| crystal | space group | functional | result |
|---|---|---|---|
| Ge2 Pb1 Si1 | P3m1 | PET-MAD-S 1.6 (machine-learned potential) | volume of the conventional unit cell (Z = 1) 105.5 Å³ |
| Mg4SSeTe2 | Pm | PBEsol | volume of the conventional unit cell (8 atoms) 227.3 Å³; volume per atom 28.42 Å³ |
| N1 Ru1 W1 | R3m | PBE | volume of the conventional unit cell (hexagonal axes) 106.5 Å³; number of atoms in the cell 9 |
| La3 Ni2 O8 Ra1 | Amm2 | r²SCAN+U | volume of the conventional unit cell 389.8 Å³; number of formula units Z 2 |
| CsCl-type YCu | - | r2SCAN | volume of the conventional unit cell 41.58 Å³; number of formula units Z 1; volume per atom 20.79 Å³ |
| Al1 Cu1 Te2 | P3m1 | AM05 | volume of the conventional unit cell 109.1 Å³; number of atoms in the cell 4 |
| Al2 Ga1 N2 P1 | Cm | SevenNet-l3i5 (machine-learned potential) | volume of the conventional unit cell 163.7 Å³; number of atoms in the cell 12 |
| Al2 As1 Ga1 P2 | I-4m2 | PBEsol | volume of the conventional unit cell 253.4 Å³; number of formula units Z 2 |
| Ag2 Br8 Se1 | P-1 | r²SCAN+rVV10 | volume of the conventional unit cell (Z = 1) 320.9 Å³ |
| Hf2 Mo1 N4 Zr1 | Pmmm | SevenNet-l3i5 (machine-learned potential) | volume of the conventional unit cell 92.24 Å³; number of atoms in the cell 8; volume per atom 11.53 Å³ |
| InTaO4 | Cmmm | LDA | volume of the conventional unit cell 145.2 Å³; number of atoms in the cell 12 |
| Ga2 In1 N4 Sc1 | P2/m | r2SCAN | volume of the conventional unit cell (8 atoms) 85.95 Å³ |
| Cs2CaI3Cl | Immm | HSE06 | volume of the conventional unit cell 662.3 Å³; number of formula units Z 2; volume per atom 47.31 Å³ |
| Li11Ir7Pt4Ga22 | R-3m | r2SCAN | volume of the conventional unit cell (hexagonal axes) 1856 Å³; number of formula units Z 3; volume per atom 14.06 Å³ |
| Gd3CoSn | Pm-3m | optB86b-vdW+U | volume of the conventional unit cell 134.1 Å³; number of atoms in the cell 5 |
| Ag1 Cs1 I2 | Cmcm | r²SCAN+rVV10 | volume of the conventional unit cell (32 atoms) 1305 Å³; volume per atom 40.79 Å³ |
| LuAu2 | I4/mmm | r²SCAN+D4 | volume of the conventional unit cell (Z = 2) 117.5 Å³; volume per atom 19.59 Å³ |
| As1 Cu1 P1 Pd2 | Pmm2 | PET-OMAD-S (machine-learned potential) | volume of the conventional unit cell 85.26 Å³; number of atoms in the cell 5 |
| Ag3 Sn1 | Pmm2 | r2SCAN | volume of the conventional unit cell 76.42 Å³; number of atoms in the cell 4 |
| As1 Be4 Na4 P3 | Imm2 | LDA | volume of the conventional unit cell 399.0 Å³; number of formula units Z 2; volume per atom 16.62 Å³ |
| H1 Ni2 Sc1 Si1 | Cmcm | r2SCAN | volume of the conventional unit cell 228.4 Å³; number of formula units Z 4; volume per atom 11.42 Å³ |
| F2 Ge1 Si1 Sr2 | Cm | HSE06 | volume of the conventional unit cell (12 atoms) 246.9 Å³ |
| Mg3 Pd6 Ti1 Zr2 | Immm | BEEF-vdW | volume of the conventional unit cell 416.9 Å³; number of atoms in the cell 24 |
| Ga4 Rh3 Ru1 | Im-3m | r2SCAN | volume of the conventional unit cell 215.5 Å³; number of formula units Z 2; volume per atom 13.47 Å³ |
| H1 Mo1 | P4_2/mmc | PET-OMAD-S (machine-learned potential) | volume of the conventional unit cell (4 atoms) 37.17 Å³ |
| Pt1 Si1 Y2 | Amm2 | HISS | volume of the conventional unit cell (8 atoms) 178.1 Å³ |
| Nb3 Ru1 Ti1 | R3m | r2SCAN | volume of the conventional unit cell (hexagonal axes) 249.6 Å³; number of atoms in the cell 15 |
| Cd2 Se1 Te1 | Amm2 | PBE | volume of the conventional unit cell (8 atoms) 228.9 Å³; volume per atom 28.61 Å³ |
| Al2 B1 Ga1 P4 | Pm | PET-OMAD-S (machine-learned potential) | volume of the conventional unit cell (Z = 1) 142.6 Å³; volume per atom 17.82 Å³ |
| Cs1 Dy1 Se3 Zn1 | Cmcm | r²SCAN+rVV10 | volume of the conventional unit cell (24 atoms) 707.5 Å³; volume per atom 29.48 Å³ |
| Sc6As2Se3S | C2/m | r2SCAN | volume of the conventional unit cell 480.5 Å³; number of atoms in the cell 24 |
| Si7 Sn9 | Cm | PET-MAD-S 1.6 (machine-learned potential) | volume of the conventional unit cell 901.4 Å³; number of atoms in the cell 32 |